At the r²SCAN + spin-orbit coupling level, orthorhombic MoNi₅Pt₆ in Cmmm, No. 65 shows a magnetic hardness parameter of 2.90, a theoretical maximum energy product of 17 kJ/m³ and a spin-only saturation magnetization μ₀M_s of 0.29 T.
At the r²SCAN + spin-orbit coupling level, Fe2CoRh in P4/mmm shows a magnetic hardness parameter of 0.15, a theoretical maximum energy product of 158 kJ/m³ and a spin-only saturation magnetization μ₀M_s of 2.16 T.